Computed values

Task: estimate the DFT-r2SCAN result for Sr2ZnSi2O7 (P-421m).
Answer: mean electron mass 0.46 electron masses

Q: What does r²SCAN + spin-orbit coupling give for Ba2MgSbAs (Cmc21) (remark: The undoped crystal's own electrons and holes change the coefficient by 10 μV/K or more up to 10¹⁸ per cm³ at 900 K, and the second set's often at heavier doping and lower temperature too. Those values hang on the gap, and on giving electrons and holes the same relaxation time. r2SCAN usually makes a gap too narrow. HSE06 gives these bands a gap of 1.24 eV)?
A: The undoped Seebeck coefficient (a, 600 K) is -386 μV/K and the undoped Seebeck coefficient (a, 900 K) is -331 μV/K.

Q: What does rVV10 give for HfSe$_{6}$TiZr (P312) (at 2 gigapascals)?
A: The lowest optical phonon at the zone centre (negative if imaginary) is 61.62 cm⁻¹.

Task: estimate the DFT-HSE06 result for Al$_{5}$InN$_{3}$P$_{3}$ (P3m1).
Answer: calculated smallest direct gap 0.162 eV

Task: estimate the r²SCAN + spin-orbit coupling result for Ba6BiP3 (P21/m) (remark: The undoped crystal's own electrons and holes change the coefficient by 10 μV/K or more up to 10¹⁸ per cm³ at 600 K and up to 10¹⁹ at 900 K, and the second set's often at heavier doping and lower temperature too. Those values hang on the gap, and on giving electrons and holes the same relaxation time. r2SCAN usually makes a gap too narrow. HSE06 gives these bands a gap of 0.78 eV).
Answer: undoped conductivity over relaxation time (300 K) 3.5e-05 ×10¹⁸ per Ω m s, undoped conductivity over relaxation time (600 K) 0.023 ×10¹⁸ per Ω m s and undoped conductivity over relaxation time (900 K) 0.24 ×10¹⁸ per Ω m s

Task: estimate the optB88-vdW result for Zn4CdS3Se2 (I4mm).
Answer: density of states within about 0.2 eV of the Fermi level 0.114 states/eV per atom

Q: What does r²SCAN+rVV10 give for C8H8I2 (P21/c)?
A: The mean Bader basin volume (C) is 10.7 Å³, the mean Bader basin volume (H) is 6.7 Å³ and the mean Bader basin volume (I) is 43.8 Å³.

Task: estimate the r²SCAN+rVV10 result for Fm-3m SrF2(111) on Im-3m W(110) (remark: this method missed its lab check).
Answer: electronic permittivity of the film along the normal 2.18

Task: estimate the r²SCAN+rVV10 result for Ba$_{6}$Cl$_{2}$HN$_{3}$ (P$\bar{3}$m1).
Answer: isochoric specific heat at 298 K 0.293 J/(g K)

Q: What does rVV10 give for GaI$_{4}$Y (C2/m)?
A: The hole mass (harmonic mean over directions) is 0.499 m_e, the shear modulus (Hill average) is 8.18 GPa, the Young's modulus (Hill average) is 20.83 GPa and the Poisson's ratio (Hill average) is 0.274.

Q: What does r²SCAN+rVV10 give for BaAg2Bi2 (I4/mmm)?
A: The volume is 29 Å³ per atom.

Q: What does r²SCAN+rVV10 give for BaCuSe$_{2}$TeY (Cmcm)?
A: The energy above hull is 33 meV/atom, the cohesive energy is 4.80 eV/atom, the density is 5.68 g/cm³ and the formation energy with spin-orbit coupling is -1.695 eV/atom.

Task: estimate the DFT-r2SCAN result for Pd$_{8}$Si$_{2}$Te (C2/m).
Answer: field gradient Vzz (Si) -0.84 ×10²¹ V/m², field gradient's asymmetry (Si) 0.36, field gradient Vzz (Te) 6.57 ×10²¹ V/m² and field gradient's asymmetry (Te) 0.39

Q: What does DFT-r2SCAN give for Ge$_{2}$Ni$_{2}$Tm (I4/mmm)?
A: The mean Bader charge (Tm) is 1.69 e, the mean Bader charge (Ni) is -0.36 e and the mean Bader charge (Ge) is -0.48 e.

Q: What does r²SCAN+U give for AlMn$_{3}$O$_{6}$ (Ia$\bar{3}$)?
A: The calculated band gap is 1.5 eV.

Q: What does DFT-r2SCAN give for AsSSc$_{4}$Se$_{2}$ (P2/m)?
A: The plasma frequency is 3.96 eV, the rms Fermi velocity is 5.02 ×10⁵ m/s, the resistivity times mean free path is 16.7 ×10⁻¹⁶ Ω m², the lowest plasma frequency is 3.31 eV, the highest plasma frequency is 4.27 eV and the resistivity times mean free path along best axis is 14.5 ×10⁻¹⁶ Ω m².

Task: estimate the DFT-r2SCAN result for Fe$_{2}$IrNi$_{2}$ (C2).
Answer: largest atomic moment 3.12 μB, magnetisation 1.55 T, size of the spin polarisation at Fermi level 36 % and lead of parallel spins over the best other order 43 meV per magnetic atom

Q: What does r²SCAN+rVV10 give for the 99Ru Mössbauer parameters of C$_{25}$H$_{32}$F$_{6}$NO$_{2}$PRu (P1)?
A: The isomer shift against Ru metal (Ru) is -0.61 mm/s, the quadrupole coupling (Ru) is 0.45 mm/s, the field gradient Vzz (Ru) is 5.77 ×10²¹ V/m² and the field gradient's asymmetry (Ru) is 0.55.

Task: estimate the r²SCAN+rVV10 result for an YSe(100)/LiPb(10$\bar{1}$1) stack.
Answer: work of separation 1.02 J/m², shortest distance across 3.12 Å and contact potential -1.07 eV

Task: estimate the PET-OMAD-S (machine-learned potential) result for AuMgSe$_{4}$Zn$_{2}$ (I$\bar{4}$2m) (+2.4% isotropic strain within the (001) plane).
Answer: energy relative to the unstrained cell 3.162 meV/atom and mean in-plane stress, positive in tension 0.884 GPa

Task: estimate the DFT-r2SCAN result for BaMg$_{5}$Pd$_{2}$ (Immm).
Answer: elastic constant (C11) 59.7 GPa, elastic constant (C12) 34.2 GPa, elastic constant (C13) 28.5 GPa, elastic constant (C22) 79.6 GPa, elastic constant (C23) 30.0 GPa and elastic constant (C33) 57.0 GPa

Q: What does DFT-r2SCAN give for Ba2Ag3In4Ge (P-4m2)?
A: The nearest neighbours (Ag–In) is 2.79 Å, the nearest neighbours (In–Ge) is 2.83 Å and the nearest neighbours (Ba–In) is 3.64 Å.

Task: estimate the r²SCAN+rVV10 result for C$_{5}$H$_{6}$N$_{4}$O$_{3}$ (P2$_{1}$/c).
Answer: electron density of states mass 5.8 m_e, effective density of conduction states at 300 K 3.5e+20 per cm³, distance to the next conduction band 0.00 eV, hole mass 5.2 m_e, hole density of states mass 15 m_e and effective density of valence states at 300 K 1.4e+21 per cm³

Q: What does r²SCAN+rVV10 with HSE06 band edges give for the RuAl$_{2}$(101)/GeF$_{2}$(100) interface?
A: The valence offset (film less substrate) is 3.25 eV and the conduction offset (film less substrate) is -1.30 eV.